Computed values

* Ti4MgC2P (space group P-6m2, hexagonal): r²SCAN conventional cell volume 112.9 Å³, number of formula units Z 1
* Ni7PdSe8 (space group P-3m1, trigonal): r²SCAN conventional cell volume 250.2 Å³, number of atoms in the cell 16
* cubic Lu2O3: HSE conventional cell volume (80 atoms) 1122 Å³
* MnNiSi2 (space group Cm): r²SCAN conventional cell volume 88.48 Å³, number of formula units Z 2, volume per atom 11.06 Å³
* TlSn2Br5 (space group I4/mcm, tetragonal): HSE06+D3 conventional cell volume 989.1 Å³, number of atoms in the cell 32
* Sc2InN3 (space group C2/m): PET-OMAD-S (machine-learned potential) conventional cell volume 278.5 Å³, number of formula units Z 4
* V2Pd3 (space group P21/m): HSE conventional cell volume (Z = 2) 140.0 Å³
* MnTiCl6 (space group R-3, rhombohedral): DFT-LDA conventional cell volume (hexagonal axes, 24 atoms) 480.8 Å³, volume per atom 20.03 Å³
* Pd3Ag2Cu2 (space group C2/m, monoclinic): HSE conventional cell volume 208.7 Å³, number of formula units Z 2
* NbMo3As6 (space group Cm): r²SCAN conventional cell volume (20 atoms) 355.1 Å³, volume per atom 17.76 Å³
* BeCd5S4Te2 (space group P3m1): HSE conventional cell volume (12 atoms) 318.0 Å³
* Cs4BeP2 (space group R-3m, rhombohedral): DFT-LDA conventional cell volume (hexagonal axes) 766.0 Å³, number of atoms in the cell 21
* CdZn3Se3Te (space group Imm2, orthorhombic): r²SCAN conventional cell volume 820.4 Å³, number of formula units Z 4
* Cu3In2FeS6 (space group C2): PET-OMat-S (machine-learned potential) (remark: not the ground state) conventional cell volume (24 atoms) 493.1 Å³
* Th2Al (space group I4/mcm, tetragonal): MACE-MPA-0 (machine-learned potential) conventional cell volume 336.0 Å³, number of formula units Z 4, volume per atom 28.00 Å³
* ZrTi3N (space group Pm-3m, cubic): r²SCAN conventional cell volume (5 atoms) 76.15 Å³